crystal & space group & system & method & remark & result & experiment \\
\hline
K3NaMg2F9 & P-3m1 & - & HSE06 & - & largest magnitude of the magnetisation integrated over one F-centred atomic sphere 0.16 μB & - \\
OPb₂SnSr & P4/mmm, tetragonal & with the lattice vectors of Ba₂SrSnO & r2SCAN & - & ⟨dNN⟩ 2.894 Å; avg. NN distance at the Pb site (2 neighbors) 2.715 Å & - \\
AsIn₃Te₃ & Cm, monoclinic & - & r2SCAN+rVV10 & - & K0 33 GPa & - \\
In₃NSb₂ & I4̄m2, tetragonal & (100)-oriented surface, d_slab = 6.3 Å & PBEsol & - & work function φ 4.43 eV & - \\
InS₄Sb & P2/m, monoclinic & hole carriers & HSE06+SOC & - & thermoelectric power (TEP) at 600 K with doping of 1e+18 per cubic centimetre 631 μV K⁻¹; thermoelectric power (TEP) at 600 K with doping of 1e+19 per cubic centimetre 433 μV K⁻¹; thermoelectric power (TEP) at 600 K with doping of 1e+20 per cubic centimetre 242 μV K⁻¹; thermoelectric power (TEP) at 600 K with doping of 1e+21 per cubic centimetre 105 μV K⁻¹ & - \\
Ag₂LaTe₄Tl₂ & C2/m, monoclinic & - & r2SCAN+rVV10 & - & elastic shear modulus 13 GPa; Young's modulus E 35 GPa & - \\
C₇H₈N₂O₂ & Cc, monoclinic & - & r2SCAN+rVV10 shifted to the HSE06 gap & - & calculated absorption onset energy minus bandgap 0.00 eV; direct optical absorption onset E_onset at 10 μm⁻¹ 2.71 eV; coefficient of direct absorption for 589 nm light 0.00 per μm; ideal solar conversion efficiency of a 0.5 micron thick PV cell without phonon-assisted absorption 7.8 % & - \\
amorphous TiO₁.₄₅N₀.₃₆/ML WS₂ interface & - & - & dielectric-dependent PBE0 & a learned potential made the glass; this method failed its lab check & calculated Eg (insulator) 3.437 eV & - \\
goethite (iron oxyhydroxide) & - & - & HSE06 & - & calculated lowest direct bandgap 3.32 eV & - \\
hexagonal Hf(101̄0) on cubic YN(100) & - & - & r2SCAN+rVV10 with HSE06 band edges & this method failed a lab check: a barrier's change between two metals on one substrate & Schottky barrier height for electrons -0.28 eV; Schottky barrier height for holes 1.34 eV & - \\
Y₂WO₆ (yttrium oxytungstate) & P4₂/mnm, tetragonal & - & r2SCAN & - & mean Y Bader volume 12.6 Å3; mean W Bader volume 8.6 Å3; mean O Bader volume 14.7 Å3 & - \\
Re6Se7I4 & R3c & Te on I's site, site 6a at 0 0 0.14 & HSE06 & - & ε(+/0) − Ev 0.03 eV; Ec − ε(+/0) 2.46 eV; ε(0/-) − Ev 0.69 eV; Ec − ε(0/-) 1.81 eV & - \\
CuIn₂Zn & Amm2, orthorhombic & - & r2SCAN & - & In 5p orbital occupancy per atom 2.3; occupied In 5p band center relative to the Fermi level -3.58 eV & - \\
La₅O₂Zn₂ & Ima2, orthorhombic & - & r2SCAN+rVV10, with independent particles & - & k (film, λ = 193 nm) 1.33; film refractive index at 193 nm 1.26 & - \\
Ag₂PtSc₈ & C2/m, monoclinic & - & r2SCAN & - & mean Sc Bader volume 14.8 Å3; mean Pt Bader volume 42.9 Å3; mean Ag Bader volume 39.0 Å3 & - \\
Cs₂Hg₃S₈Sn₂ & P1̄, triclinic & conduction-band electrons & r2SCAN+SOC & - & thermoelectric power (TEP) at 300 K with doping of 1e+18 per cubic centimetre -360 μV K⁻¹; thermoelectric power (TEP) at 300 K with doping of 1e+19 per cubic centimetre -175 μV K⁻¹; thermoelectric power (TEP) at 300 K with doping of 1e+20 per cubic centimetre -52 μV K⁻¹ & - \\
strontianite (SrCO3) & Pnma & - & r2SCAN & - & formation energy per atom -2.46 eV atom⁻¹ & formation enthalpy = -2.5255 eV/atom (298 K) \\
CuScSe2 & C2/m & at 300 K & r2SCAN & - & frequency below which phonons contribute 50% of κL in 100 nm grains 51 cm-1; frequency below which phonons contribute 90% of κL in 100 nm grains 204 cm-1 & - \\
Cm AlGa3N4(010) [wurtzite (11-20)] on R-3m CdCN2(01-12) & - & - & r2SCAN+rVV10 & - & work of separation 1.02 J m-2; shortest nearest-neighbor distance across the interface 1.92 Å; potential step due to the interface dipole 1.45 eV & - \\
C₂GeMn₄Si & P6̄m2, hexagonal & - & r2SCAN & - & largest magnetic moment from the spin density integrated over an atomic sphere 2.04 μB; average spin splitting in the highest 1 eV of occupied states 0.006 eV; mean spin splitting ⟨ΔEs⟩ of the empty bands (lowest 1 eV) 0.022 eV; maximum current spin polarization 0.0 %; altermagnetic stabilisation energy, min E_other − min EAM 14 meV per magnetic atom & - \\
Cl₄In₂Mn & Pbam, orthorhombic & - & r2SCAN+SOC & - & MCA constant 0.059 MJ/m³; magnetic anisotropy ΔE 0.068 meV per magnetic atom & - \\
BFe₂SiY & I4mm, tetragonal & (100)-oriented surface, d_slab = 5.6 Å & HISS & - & work function φ 3.82 eV & - \\
C₂HfIn₂Zr₃ & P3m1, trigonal & - & r2SCAN & - & bare intraband plasma frequency ħω_p 3.88 eV; unscreened plasma energy (minimum over polarisation directions) 1.74 eV; lowest plasmon frequency 15.51 eV; solar absorptance of an opaque sample 48 %; VLT (10 nm film) 24 %; hyperbolic window width 0.00 eV & - \\
Yb2Ga & Pnma & - & r2SCAN & - & real relative permittivity (n² − k²) at 633 nm 0.20; imaginary dielectric function ε2(633 nm) 20 & - \\